Calculated properties

crystal	space group	method	result
LiYSe2	R-3m	DFT-PBEsol	cell volume (hexagonal axes) 267.0 Å³; number of atoms in the cell 12
tetragonal Ni2Nb	I4/mmm, no. 139	DFT-PBEsol	volume of the conventional unit cell (Z = 2) 76.86 Å³
L12 YPt3	Pm-3m	PET-MAD-S 1.6 (machine-learned potential)	unit cell volume 69.26 Å³; number of atoms in the cell 4
rhombohedral Sn2TiS6	R-3, no. 148	HSE06+D3	unit cell volume (hexagonal axes, 27 atoms) 603.5 Å³